Simulation summary

- InBiLi2S4 (C2/c): DFT-r2SCAN volume 20.3 Å³/atom
- IrLi2Sb (F-43m): DFT-r2SCAN volume 15.0 Å³/atom
- B2NP (P-4m2), +1% uniaxial strain along [001]: DFT (LDA) volume 8.5 Å³/atom
- Mn2LiSbO6 (R3): DFT-r2SCAN volume 10.7 Å³/atom